DFT results

Hg<sub>3</sub>Ga<sub>2</sub>I<sub>2</sub> (#10) | r2SCAN+rVV10 | colour CIELAB (L*) 66 | colour CIELAB (a*) 7 | colour CIELAB (b*) 4 | colour CIELAB (C*) 8
CaAg<sub>2</sub>SiTe<sub>4</sub> (#121) | r2SCAN+rVV10 | hole mass (in the ab plane) 0.56 m_e | hole mass (along c) 0.39 m_e
RhPtCu (#156) | DFT-r2SCAN | states at the Fermi level per eV per atom of its element (Rh 4d) 1.61 | states at the Fermi level per eV per atom of its element (Pt 5d) 0.68 | states at the Fermi level per eV per atom of its element (Cu 3d) 0.23
Ba<sub>2</sub>Pd<sub>2</sub>Ag (#15) | DFT-r2SCAN | interband ε2 (0.5 eV) 32 | interband ε2 (0.75 eV) 29 | interband ε2 (1 eV) 24 | interband ε2 (1.25 eV) 19 | interband ε2 (1.5 eV) 15 | interband ε2 (2 eV) 12
CaZnIn (#62) | DFT-r2SCAN (remark: metallic, and in good metals electrons carry most of the heat) | bulk over shear modulus 1.48 | longitudinal sound speed 4.26 km/s | transverse sound speed 2.54 km/s | mean sound speed 2.81 km/s | Debye temperature 291 K | minimum lattice thermal conductivity 0.63 W/(m K)
Ba<sub>2</sub>PtIn<sub>2</sub>BiAs<sub>2</sub> (11-20) surface (#156) | r2SCAN+rVV10 | work function 3.68 eV
VMn<sub>4</sub>Ga<sub>3</sub> (#123) | r2SCAN+SOC | orbital moments (spins along c, V) -0.021 μB | orbital moments (spins along a, V) -0.022 μB
ordered Mg<sub>0.5</sub>Hg<sub>0.5</sub>GeP<sub>2</sub> (#82) | DFT-PBEsol | mean electron mass 0.10 electron masses
SrSn<sub>2</sub>As<sub>2</sub>(0001) on a RuAl(111) substrate | r2SCAN+rVV10 | work of separation 3.42 J/m² | shortest distance across 2.53 Å | contact potential -0.85 eV
C<sub>18</sub>H<sub>8</sub>N<sub>4</sub>S<sub>2</sub> (#12), P = 1 GPa | HSE06+D3(BJ) | calculated smallest direct gap 1.681 eV
ordered Mg<sub>0.5</sub>Cd<sub>0.5</sub>SnPAs (#1) | DFT-HSE06 | calculated band gap 1.22 eV
Ti<sub>3</sub>Nb<sub>2</sub>B<sub>6</sub> (#65) | DFT-r2SCAN | resistivity times mean free path along worst axis 28.2 ×10⁻¹⁶ Ω m²